DFT results

According to r²SCAN, SrAg8Zn4 (I4/mmm) (remark: metallic, and in good metals electrons carry most of the heat) has a Pugh ratio (K/G) of 3.43, a longitudinal elastic wave velocity (v_l) of 3.71 km s⁻¹, a transverse speed of sound of 1.70 km s⁻¹, a mean sound velocity v_m of 1.91 km s⁻¹, a Debye temperature θ_D of 218 K and an amorphous limit of the lattice thermal conductivity of 0.58 W/mK.
At the r²SCAN level, Au2 Ni1 Zr6 (No. 189) (remark: metallic, and in good metals electrons carry most of the heat) shows a Pugh ratio (K/G) of 4.79, a longitudinal elastic wave velocity (v_l) of 4.13 km s⁻¹, a transverse speed of sound of 1.67 km s⁻¹, a mean sound velocity v_m of 1.89 km s⁻¹, a Debye temperature θ_D of 206 K and an amorphous limit of the lattice thermal conductivity of 0.56 W/mK.